DFT results

Crystal & Symmetry & Functional & Result & expt. \\
\hline
RuPdPt7Pb & I4/mmm & r2SCAN & D$_{calc}$ 18.74 g/cm³; formation energy ΔE$_{cp}$ relative to the most competing phases 26 meV atom⁻¹; cohesive energy 5.36 eV per atom; DOS(E$_F$) 0.89 per eV per atom & - \\
Cu$_2$RbIBr$_2$ & Cmcm, No. 63 & r2SCAN+rVV10 & D$_{calc}$ 4.79 g/cm³; formation energy ΔE$_{cp}$ relative to the most competing phases 16 meV atom⁻¹; cohesive energy 3.08 eV per atom & - \\
RuBaO$_4$ & Cc, No. 9 & r2SCAN & D$_{calc}$ 5.07 g/cm³; formation energy ΔE$_{cp}$ relative to the most competing phases 45 meV atom⁻¹; cohesive energy 5.05 eV per atom & - \\
CeThO4 & P4/mmm & r2SCAN+D4 & D$_{calc}$ 8.65 g/cm³ & - \\
AlScSi & Pnma, No. 62 & r2SCAN & D$_{calc}$ 3.26 g/cm³; cohesive energy 4.68 eV per atom; DOS(E$_F$) 0.30 per eV per atom & - \\
InAm & P4/mmm, No. 123 & r2SCAN & D$_{calc}$ 10.15 g/cm³; cohesive energy 2.80 eV per atom; DOS(E$_F$) 1.01 per eV per atom & - \\
Fe$_3$Cu$_4$YO$_{12}$ & Im-3, No. 204 & r2SCAN & D$_{calc}$ 6.01 g/cm³; formation energy ΔE$_{cp}$ relative to the most competing phases 124 meV atom⁻¹; cohesive energy 4.72 eV per atom; DOS(E$_F$) 0.22 per eV per atom & - \\
Co$_3$Mg$_7$O$_9$ & P4/mmm, No. 123 & r2SCAN & D$_{calc}$ 4.55 g/cm³; cohesive energy 5.09 eV per atom; DOS(E$_F$) 0.181 per eV per atom & - \\
B2 OsTi & Pm-3m, No. 221 & r2SCAN & D$_{calc}$ 13.52 g/cm³; cohesive energy 7.21 eV per atom; DOS(E$_F$) 0.16 per eV per atom & - \\
Cs$_2$Se$_2$O$_5$ & C2/c, No. 15 & r2SCAN & D$_{calc}$ 4.02 g/cm³; formation energy ΔE$_{cp}$ relative to the most competing phases 12 meV atom⁻¹; cohesive energy 3.65 eV per atom & - \\
LiNa$_2$PS$_4$ & I-42m, No. 121 & r2SCAN+rVV10 & D$_{calc}$ 2.27 g/cm³; cohesive energy 3.53 eV per atom & - \\
MgGeO$_6$H$_6$ & P1, No. 1 & r2SCAN+U+rVV10 & D$_{calc}$ 3.30 g/cm³ & - \\
CuSe (copper(II) selenide) & F-43m, No. 216 & PBEsol & D$_{calc}$ 6.02 g/cm³; DOS(E$_F$) 0.78 per eV per atom & CuSe (klockmannite, P63/mmc): density 5.99 g/cm³ (natural mineral) \\
ZnSrCl$_4$ & I4$_1$/a, No. 88 & rev-vdW-DF2 & D$_{calc}$ 3.24 g/cm³ & - \\
ordered ZnSe$_{0.5}$S$_{0.5}$ & P-4m2, No. 115 & r2SCAN & D$_{calc}$ 4.76 g/cm³; formation energy ΔE$_{cp}$ relative to the most competing phases 10 meV atom⁻¹; cohesive energy 3.01 eV per atom & - \\
AgI2Br & Cmcm & vdW-DF3-opt2 & D$_{calc}$ 5.36 g/cm³; DOS(E$_F$) 0.237 per eV per atom & - \\
BaPdTe2 & Cmcm & optB86b-vdW & D$_{calc}$ 6.23 g/cm³; DOS(E$_F$) 0.085 per eV per atom & - \\
CoMnGe & P-62m, No. 189 & r2SCAN & D$_{calc}$ 7.86 g/cm³; cohesive energy 4.18 eV per atom; DOS(E$_F$) 0.268 per eV per atom & - \\
ZrN (zirconium nitride) & P6$_3$/mmc, No. 194 & LDA & D$_{calc}$ 7.523 g/cm³; mean nearest-neighbor separation 2.266 Å; cell length a 3.147 Å; lattice constant c 5.415 Å; average distance from the Zr site to its 6 nearest neighbors 2.266 Å & ZrN (cubic, Fm-3m): density 7.3 g/cm³ (293 K) \\
cubic trivanadium silicide & - & r2SCAN & D$_{calc}$ 5.87 g/cm³; cohesive energy 5.18 eV per atom; DOS(E$_F$) 1.21 per eV per atom & density 5.71 g/cm³ (A15) \\
PbCaBa & P6$_3$/mmc, No. 194 & r2SCAN & D$_{calc}$ 5.57 g/cm³; formation energy ΔE$_{cp}$ relative to the most competing phases 89 meV atom⁻¹; cohesive energy 3.01 eV per atom; DOS(E$_F$) 0.08 per eV per atom & - \\
Rh$_2$NiSb$_3$Te$_3$ & P2$_1$2$_1$2$_1$, No. 19 & r2SCAN & D$_{calc}$ 8.46 g/cm³; formation energy ΔE$_{cp}$ relative to the most competing phases 37 meV atom⁻¹; cohesive energy 3.75 eV per atom; DOS(E$_F$) 0.32 per eV per atom & - \\
Sn$_4$Zr$_5$ & P6$_3$/mcm, No. 193 & r2SCAN & D$_{calc}$ 7.69 g/cm³; formation energy ΔE$_{cp}$ relative to the most competing phases -38 meV atom⁻¹; cohesive energy 5.26 eV per atom; DOS(E$_F$) 0.48 per eV per atom & - \\
SrLu$_2$O$_4$ (strontium lutetium oxide) & Fd-3m, No. 227 & r2SCAN+U & D$_{calc}$ 7.51 g/cm³; formation energy ΔE$_{cp}$ relative to the most competing phases 39 meV atom⁻¹ & - \\